Simulation summary

[HISS] orthorhombic Au₃Sn [Pmmn, orthorhombic]: volume of the conventional unit cell = 151.2 Å³, number of atoms in the cell = 8, volume per atom = 18.90 Å³
[DFT-r2SCAN] Sc2ZnGa5 [Pbam]: volume of the conventional unit cell (Z = 2) = 265.8 Å³
[DFT (LDA)] triclinic SbTeS [P1̄, triclinic]: volume of the conventional unit cell = 163.9 Å³, number of atoms in the cell = 6
[PET-OMAD-S (machine-learned potential)] hexagonal SnAl₂ [P6₂22, hexagonal]: volume of the conventional unit cell (9 atoms) = 180.1 Å³, volume per atom = 20.01 Å³
[DFT-PBEsol] AuAgSn4 [Imma]: volume of the conventional unit cell (48 atoms) = 1189 Å³
[DFT-r2SCAN] monoclinic YWO₄Cl [C2/m, monoclinic]: volume of the conventional unit cell (Z = 4) = 487.8 Å³
[DFT-PBEsol] rhombohedral Si₄CSn₃ [R3m, rhombohedral]: volume of the conventional unit cell (hexagonal axes, 24 atoms) = 545.1 Å³, volume per atom = 22.71 Å³
[DFT-PBEsol] MgCd5S6 [P3m1]: volume of the conventional unit cell (12 atoms) = 293.4 Å³